compound & symmetry & method & frequency of the most intense IR-active phonon [1/cm] & I_IR of the strongest band [km/mol] & total integrated IR intensity [km/mol] & frequency of the highest polar LO mode [1/cm] \\
\hline
Ge2SeS3 & Cm & r2SCAN+rVV10 and r2SCAN & 324 & 962 & 1410 & 441 \\
CdPtF6 & R-3 & DFT-r2SCAN & 559 & 884 & 1707 & 636 \\
SrPdPt2O6 & Cmmm & DFT-r2SCAN & 618 & 1509 & 4397 & 668 \\
MgNiSiO4 olivine & - & r2SCAN+U and HSE06 & 880 & 644 & 4096 & 1061 \\
scheelite-type sodium pertechnetate & I4_1/a & DFT-r2SCAN & 906 & 1032 & 2214 & 966 \\
barium pyroborate & P2_1/c & DFT-r2SCAN & 1363 & 1999 & 6957 & 1471 \\
BiCu2AlSe4 & I-42m & r2SCAN+rVV10 and r2SCAN & 329 & 815 & 1561 & 368 \\
defect chalcopyrite mercury thiogallate & - & DFT-r2SCAN & 310 & 1101 & 2345 & 387 \\
SrCaMo2O8 & I-4m2 & DFT-r2SCAN & 831 & 3278 & 7244 & 946 \\
SrCa2(TeO3)3 & P21 & DFT-r2SCAN & 686 & 1366 & 7663 & 802 \\
Mg2TaN3 & C2/c & DFT-r2SCAN & 311 & 2706 & 7817 & 854 \\
Ca2Ru3O8 & C2/m & r2SCAN and HSE06 & 532 & 2044 & 12831 & 708 \\
Y2Pt2O7 & Fd-3m & DFT-r2SCAN & 618 & 3119 & 6635 & 682 \\
K2Mn3(SO4)3(OH)2·2H2O & Cmc21 & r2SCAN+U and HSE06 & 3293 & 3090 & 19126 & 3761 \\
Sr2CdAs2 & Cmc2_1 & r2SCAN+rVV10 and r2SCAN & 146 & 268 & 1186 & 213 \\
gamma-Sr2GeSe4 & - & r2SCAN+rVV10 and r2SCAN & 184 & 202 & 1274 & 293 \\